GdGaAl4 (P6322) by PBE+U => total magnetic moment 0.00 μB/formula unit
Pr15BiI16O80 (C2) by r²SCAN (remark: 4f moments left out) => total magnetic moment 0.00 μB/formula unit